Computed values

When MnNi2 in I41/amd, #141 is calculated with DFT (r2SCAN), the cell volume V is 276.2 Å³, the number of atoms in the cell is 24 and the volume per atom is 11.51 Å³.
When HgPbS in P3m1, #156 is calculated with r²SCAN+rVV10, the cell volume V is 83.84 Å³ and the number of formula units Z is 1.
We ran PET-OMat-S (machine-learned potential) on Sc3VIr12 in Im-3m, #229 and found that its cell volume V (32 atoms) is 481.4 Å³.
When In4SbAs3 in Cmmm, #65 is calculated with DFT (LDA), the cell volume V is 374.0 Å³ and the number of formula units Z is 2.
When magnesium metastannate in R3c, #161 is calculated with DFT (r2SCAN), the cell volume V (hexagonal axes, Z = 6) is 333.7 Å³.
When Cs2TiSb2 in Ibam, #72 is calculated with r²SCAN+rVV10, the cell volume V (Z = 4) is 874.2 Å³ and the volume per atom is 43.71 Å³.
We ran HSEsol on NaSbSe2 in R-3m and found that its cell volume V (hexagonal axes) is 300.6 Å³ and its number of atoms in the cell is 12.
We ran DFT (r2SCAN) on KYO2 in Fd-3m, #227 and found that its cell volume V (64 atoms) is 1004 Å³.
We ran LDA+U on YLiO2 in P63/mmc, #194 and found that its cell volume V is 115.1 Å³ and its number of atoms in the cell is 8.
We ran DFT (r2SCAN) on gray tin (tin) and found that its cell volume V is 282.8 Å³ and its number of atoms in the cell is 8.
We ran DFT (LDA) on ordered SrTi0.5Hf0.5O3 in P4/mmm, #123 and found that its cell volume V (10 atoms) is 124.7 Å³.
We ran MS0 on CdHg3STe3 in R3m and found that its cell volume V (hexagonal axes) is 772.6 Å³ and its number of formula units Z is 3.
We ran PET-OMat-S (machine-learned potential) on nickel subsulfide in R32, #155 and found that its cell volume V (hexagonal axes, Z = 3) is 200.3 Å³.
We ran DFT (PBEsol) on BaAl2NbO6 in I-42m, #121 and found that its cell volume V (20 atoms) is 212.0 Å³ and its volume per atom is 10.60 Å³.
We ran rVV10 on HfZr2S2Te3Se in Cm and found that its cell volume V is 507.7 Å³ and its number of formula units Z is 2.
We ran DFT (LDA) on RbCaH2F in P4/mmm and found that its cell volume V (Z = 1) is 82.43 Å³.
When GeCSi6 in Cm, #8 is calculated with SevenNet-l3i5 (machine-learned potential), the cell volume V (16 atoms) is 294.6 Å³.
We ran DFT (r2SCAN) on hexagonal BaVSe3 and found that its cell volume V is 254.4 Å³ and its number of formula units Z is 2.
When NaBC5 in Pm, #6 is calculated with DFT (r2SCAN), the cell volume V is 154.1 Å³ and the number of atoms in the cell is 14.
When TiCoSi in Pnma, #62 is calculated with PET-OMat-S (machine-learned potential), the cell volume V (12 atoms) is 156.5 Å³.
When Li2EuSiSe4 in I-42m is calculated with DFT (r2SCAN), the cell volume V (Z = 2) is 372.0 Å³.
When Mg8Ni15CrO24 in Cmm2, #35 is calculated with r²SCAN+U, the cell volume V (Z = 2) is 887.0 Å³.
When In2AsP in P-4m2, #115 is calculated with DFT (LDA), the cell volume V is 103.8 Å³ and the number of formula units Z is 1.
We ran DFT (r2SCAN) on Ir2GeB2 in I4/mmm and found that its cell volume V (Z = 2) is 117.1 Å³.
We ran MACE-MPA-0 (machine-learned potential) on silver aluminum selenide in Ama2, #40 and found that its cell volume V (Z = 8) is 822.4 Å³.
We ran DFT (LDA) on SnSi2O6 in C222 and found that its cell volume V (Z = 2) is 287.1 Å³ and its volume per atom is 15.95 Å³.
When ScWOF5 in I4/m is calculated with r²SCAN+U, the cell volume V is 501.8 Å³ and the number of atoms in the cell is 32.
When CdHgSSe in R3m is calculated with PET-OMAD-S (machine-learned potential), the cell volume V (hexagonal axes) is 320.4 Å³ and the number of formula units Z is 3.
We ran DFT (r2SCAN) on Nb2Tc in I4/mmm, #139 and found that its cell volume V (Z = 2) is 100.2 Å³.
When Ca2AgInSe4 in I-42m, #121 is calculated with PET-MAD-S 1.6 (machine-learned potential), the cell volume V (Z = 2) is 505.8 Å³.
We ran AM05 on NbMn2Al in Fm-3m, #225 and found that its cell volume V is 207.6 Å³, its number of atoms in the cell is 16 and its volume per atom is 12.98 Å³.
When Ru2Pd3Sb5 in Pmn21, #31 is calculated with r²SCAN+rVV10, the cell volume V (Z = 4) is 778.0 Å³ and the volume per atom is 19.45 Å³.